Formula; Symmetry; System; Method; Remark; Result; expt.
PtNiAl₂; I4̄m2; neutral Pt monovacancy, 36-atom cell, from the pure elements; HSE; doubtful: it includes the strain energy of another functional's geometry; formation energy 2.63 eV; -
rock-salt AlN; -; -; HSE06+D3; -; theoretical band gap 6.44 eV; AlN (hexagonal): band gap = 6.2 eV (300 K, direct)
La2Rh3Ag; R-3m; -; GGA-PBEsol; -; "elastic constant C33 202.3 GPa; elastic constant C44 27.84 GPa; Poisson's ratio (Hill average) 0.372; longitudinal speed of sound in a polycrystal 4.252 km/s; transverse speed of sound in a polycrystal 1.918 km/s; elastic Debye temperature 242.0 K"; -
CaF₂(111) grown on Ba₃Nb₂O₈(0001); -; -; r2SCAN+rVV10; -; "work of separation 0.346 J/m²; shortest distance across 2.32 Å; interface dipole 1.22 eV"; -
hexagonal MoS₂(0001)/CdCN₂(112̄0) junction; -; -; r2SCAN+rVV10 with HSE06 band edges; -; "valence offset (film less substrate) -0.41 eV; conduction offset (film less substrate) -2.56 eV"; -
MgAl₂B₂O₇; R32; -; r²SCAN; -; "density 2.492 g/cm³; mean distance to the nearest neighbour 1.514 Å; lattice constant a 4.643 Å; lattice constant c 22.68 Å; mean distance from the Mg site to its 6 nearest neighbours 2.146 Å"; -
Ti2Ir3Al2; R-3m; -; r²SCAN; -; "electrons per atom (filled shells, Ti 3d) 2.7; band centre from the Fermi level (filled shells, Ti 3d) -2.46 eV; electrons per atom (filled shells, Ir 5d) 8.1; band centre from the Fermi level (filled shells, Ir 5d) -3.45 eV; electrons per atom (filled shells, Al 3p) 2.3; band centre from the Fermi level (filled shells, Al 3p) -4.09 eV"; -
LiAc₄CuO₈; Cmmm; -; r²SCAN; -; volume 15.9 Å³/atom; -
Co₂Pt₂IrAl; P4mm; -; HSE; without LO-TO splitting; highest zone-center phonon frequency 356 cm-1; -
SrAg₂TiF₈; P2/m; -; r²SCAN; -; "mean Bader charge (Ag) 0.81 e; mean Bader charge (Sr) 1.75 e; mean Bader charge (Ti) 2.53 e; mean Bader charge (F) -0.74 e"; -
C₈H₂₀Cl₄MoO₂; P2₁/c; -; r2SCAN+rVV10; -; "distance to the next valence band of its spin 0.00 eV; distance to the valence top of the other spin 1.33 eV"; -
CdAl₄As₄S; R3m; -; r2SCAN with spin–orbit coupling; -; undoped conductivity over relaxation time (900 K) 6.2e-05 ×10¹⁸ per Ω m s; -
CuAuGe; P4/nmm; -; r²SCAN; -; bulk modulus 113 GPa; -
Zr2TaRu6Sn3; Cmmm; -; GGA-PBEsol; -; lowest optical phonon at the zone centre (negative if imaginary) 61.57 cm⁻¹; -
Sc₄Pd₂Al; R3̄m; -; r²SCAN; -; "elastic constant (C11) 120 GPa; elastic constant (C12) 95.8 GPa; elastic constant (C13) 61.0 GPa; elastic constant (C33) 118 GPa; elastic constant (C44) 40.1 GPa; elastic constant (C14) 4.6 GPa"; -
Zr₂VAl₃; R3̄m; -2.4% uniaxial strain along [0001]; MS2; -; net magnetic moment 0.21 μB/atom; -